According to r²SCAN, the (010) face of Ti3Rh2Pt (space group Cmmm) (TiRh termination above TiRh and, on the other side, TiPt termination above TiRh) has a mean surface excess energy per unit area of 2.25 J m-2 and an isotropic part of the mean tensile surface stress of 4.4 N/m.
According to r²SCAN, Ti4Ru5Al (space group P4/mmm) has a bulk resistivity times mean free path along the axis where the product is largest of 34.6 ×10⁻¹⁶ Ω m².
According to GGA-PBEsol, Fe3AlN4 (space group R3m) (+2.4% biaxial strain in the (0001) plane) (remark: doubtful) has an E_strained − E_unstrained of 13.85 meV atom⁻¹.
At the r²SCAN+rVV10 level, C7H8N2O2 (space group P-1) shows a bulk modulus of 12 GPa.
At the r²SCAN level, the (010) face of Pt6B (space group C2/c) (4 Pt termination above 2 Pt) shows a work function of 5.27 eV.
According to r²SCAN, V2MoRh (space group Cmcm) has a logarithmic volume derivative of the magnetic moment of 4.59 and a modulus of hydrostatic compression of 229 GPa.
According to r²SCAN, Dy4UC4 (space group C2/m) (remark: 4f levels left out) has a calculated energy gap of 0.00 eV.
At the vdW-DF2 level, Ta2GeC (space group P63/mmc) shows a lowest ω_opt(Γ) (< 0 if imaginary) of 68.81 cm-1.
At the r²SCAN level, La2MgPdO6 (space group P21/c) shows a maximum phonon wavenumber of 676 cm-1, a highest LO phonon frequency at Γ of 671 cm-1, a mean phonon frequency of 329 cm-1, a Debye characteristic temperature from the first moment of the phonon spectrum of 631 K, a largest phonon band gap of 47 cm-1 and a ZPVE of 61.2 meV atom⁻¹.
According to r²SCAN+U, Ca2FeNbO6 (space group P21/c) has a Bader volume averaged over Ca sites of 11.4 Å³, a Bader volume averaged over Fe sites of 7.5 Å³, a Bader volume averaged over Nb sites of 8.7 Å³ and a Bader volume averaged over O sites of 13.0 Å³.
At the r²SCAN+U level, Mn2FeO5 (space group Cmcm) shows a total magnetic moment per atom of 0.25 μB per atom.
At the PET-MAD (a learned potential that was trained on r²SCAN), at its own relaxed structure and not DFT's level, L21 Pd2ZrAl shows a ΔHf of -0.84 eV/atom.